First-principles data

r²SCAN predicts that YBiV₂O₈ (I4̄m2, No. 119) has an average vibrational frequency of the yttrium atoms of 172 cm^-1, an average vibrational frequency of the bismuth atoms of 93 cm^-1, an average vibrational frequency of the vanadium atoms of 422 cm^-1 and an average vibrational frequency of the oxygen atoms of 410 cm^-1.
r²SCAN gives ordered Sc₄.₅In₁.₅N (P3̄m1, No. 164) an average vibrational frequency of the scandium atoms of 195 cm^-1, an average vibrational frequency of the indium atoms of 115 cm^-1 and an average vibrational frequency of the nitrogen atoms of 419 cm^-1.
r²SCAN gives MgZn₂TeO₆ (C2/c, No. 15) an average vibrational frequency of the magnesium atoms of 313 cm^-1, an average vibrational frequency of the zinc atoms of 190 cm^-1, an average vibrational frequency of the tellurium atoms of 255 cm^-1 and an average vibrational frequency of the oxygen atoms of 464 cm^-1.
r²SCAN gives ordered ZnSe₀.₂S₀.₈ (P3m1, No. 156) an average vibrational frequency of the zinc atoms of 150 cm^-1, an average vibrational frequency of the selenium atoms of 169 cm^-1 and an average vibrational frequency of the sulfur atoms of 269 cm^-1.
r²SCAN gives B2 MnRh an average vibrational frequency of the manganese atoms of 205 cm^-1 and an average vibrational frequency of the rhodium atoms of 143 cm^-1.
r²SCAN+U gives ZnIn₂CrO₆ (P1, No. 1) an average vibrational frequency of the zinc atoms of 171 cm^-1, an average vibrational frequency of the indium atoms of 170 cm^-1, an average vibrational frequency of the chromium atoms of 324 cm^-1 and an average vibrational frequency of the oxygen atoms of 436 cm^-1.
r²SCAN gives SrPtSbO6 (P312) an average phonon frequency of 348 cm^-1, a Debye temp. (from avg. phonon frequency) of 667 K, a maximum phonon gap width Δω_max of 72 cm^-1, a ZPE of 64.6 meV per atom and a c_V(298 K) of 0.344 kJ/(kg K).
r²SCAN gives rhodium silicide (RhSi) (P2₁/c, No. 14) an average vibrational frequency of the rhodium atoms of 183 cm^-1 and an average vibrational frequency of the silicon atoms of 313 cm^-1.
r²SCAN predicts that MgGaF₆ (Fm3̄m, No. 225) has an average vibrational frequency of the magnesium atoms of 298 cm^-1, an average vibrational frequency of the gallium atoms of 201 cm^-1 and an average vibrational frequency of the fluorine atoms of 261 cm^-1.
r²SCAN gives Y₂ZrS₅ (Pnma, No. 62) an average vibrational frequency of the yttrium atoms of 138 cm^-1, an average vibrational frequency of the zirconium atoms of 173 cm^-1 and an average vibrational frequency of the sulfur atoms of 245 cm^-1.
r²SCAN gives rhombohedral BaTiO3 (R3m) an average vibrational frequency of the barium atoms of 119 cm^-1, an average vibrational frequency of the titanium atoms of 310 cm^-1 and an average vibrational frequency of the oxygen atoms of 391 cm^-1.
r²SCAN predicts that SrMnRhO₆ (P312, No. 149) has an average vibrational frequency of the strontium atoms of 120 cm^-1, an average vibrational frequency of the manganese atoms of 304 cm^-1, an average vibrational frequency of the rhodium atoms of 261 cm^-1 and an average vibrational frequency of the oxygen atoms of 434 cm^-1.
r²SCAN predicts that AgTi2(PO4)3 (R-3c) has an average vibrational frequency of the silver atoms of 61 cm^-1, an average vibrational frequency of the titanium atoms of 322 cm^-1, an average vibrational frequency of the phosphorus atoms of 641 cm^-1 and an average vibrational frequency of the oxygen atoms of 498 cm^-1.
r²SCAN+U gives SrCrF₄ (I4/mcm, No. 140) an average vibrational frequency of the strontium atoms of 150 cm^-1, an average vibrational frequency of the chromium atoms of 237 cm^-1 and an average vibrational frequency of the fluorine atoms of 270 cm^-1.
r²SCAN gives SrPbCdO₂Br₂ (Cm, No. 8) an average vibrational frequency of the strontium atoms of 122 cm^-1, an average vibrational frequency of the lead atoms of 84 cm^-1, an average vibrational frequency of the cadmium atoms of 112 cm^-1, an average vibrational frequency of the oxygen atoms of 372 cm^-1 and an average vibrational frequency of the bromine atoms of 84 cm^-1.
r²SCAN gives W2Co21B6 (Fm-3m) an average vibrational frequency of the tungsten atoms of 133 cm^-1, an average vibrational frequency of the cobalt atoms of 234 cm^-1 and an average vibrational frequency of the boron atoms of 533 cm^-1.
r²SCAN+rVV10 gives RbSmTe₂ (R3̄m, No. 166) an average vibrational frequency of the rubidium atoms of 76 cm^-1, an average vibrational frequency of the samarium atoms of 95 cm^-1 and an average vibrational frequency of the tellurium atoms of 94 cm^-1.
r²SCAN+rVV10 gives Ba2YSe3 (C2/m) an average vibrational frequency of the barium atoms of 93 cm^-1, an average vibrational frequency of the yttrium atoms of 120 cm^-1 and an average vibrational frequency of the selenium atoms of 130 cm^-1.
r²SCAN+rVV10 gives Al₂Se₂S (C2/m, No. 12) an average vibrational frequency of the aluminum atoms of 291 cm^-1, an average vibrational frequency of the selenium atoms of 152 cm^-1 and an average vibrational frequency of the sulfur atoms of 235 cm^-1.
r²SCAN predicts that barium digermanate (BaGe₂O₅) (Cmce, No. 64) has an average vibrational frequency of the barium atoms of 111 cm^-1, an average vibrational frequency of the germanium atoms of 284 cm^-1 and an average vibrational frequency of the oxygen atoms of 468 cm^-1.
r²SCAN predicts that HoCr₆Ge₆ (Amm2, No. 38) has an average vibrational frequency of the holmium atoms of 107 cm^-1, an average vibrational frequency of the chromium atoms of 208 cm^-1 and an average vibrational frequency of the germanium atoms of 159 cm^-1.
r²SCAN+U gives CaFe₄O₆ (Cmcm, No. 63) an average vibrational frequency of the calcium atoms of 230 cm^-1, an average vibrational frequency of the iron atoms of 219 cm^-1 and an average vibrational frequency of the oxygen atoms of 395 cm^-1.
r²SCAN+U predicts that O3-potassium chromite has an average vibrational frequency of the potassium atoms of 179 cm^-1, an average vibrational frequency of the chromium atoms of 305 cm^-1 and an average vibrational frequency of the oxygen atoms of 443 cm^-1.
r²SCAN gives ZrMnP (Pnma) an average vibrational frequency of the zirconium atoms of 188 cm^-1, an average vibrational frequency of the manganese atoms of 216 cm^-1 and an average vibrational frequency of the phosphorus atoms of 320 cm^-1.